DFT results

Compound & Space group & Theory & Average volume per atom [Å3/atom] \\
\hline
Sr2Ag4Ga3Al & P-4m2, tetragonal & r2SCAN & 21.8 \\